MoS2 (space group C2/m)
functional: PBEsol+DMFT
Sommerfeld coefficient γ: 2.754 mJ/(mol K²)

S1 Se7 V2 W2 (space group P3m1)
functional: PBEsol+DMFT
Sommerfeld coefficient γ: 30.35 mJ/(mol K²)

ordered W<sub>0.5</sub>Mo<sub>0.5</sub>Ge<sub>2</sub>, thin film exposing the (110) face, thickness ~9 Å, Ta replacing the outermost Mo atoms
functional: PBEsol+DMFT
Sommerfeld coefficient γ: 4.491 mJ/(mol K²)

HfCoSi (space group Pnma), shear strain of +3.6% between the [001] and [100] directions
functional: PBEsol+DMFT
Sommerfeld coefficient γ: 6.126 mJ/(mol K²)

NiAuSn<sub>2</sub>(100) slab (space group Pmmn), film 3.8 angstroms in thickness
functional: PBEsol+DMFT
Sommerfeld coefficient γ: 6.164 mJ/(mol K²)

CsRh<sub>2</sub>As<sub>2</sub>(101) slab (space group I4/mmm), film 3.8 angstroms in thickness
functional: PBEsol+DMFT
Sommerfeld coefficient γ: 12.720 mJ/(mol K²)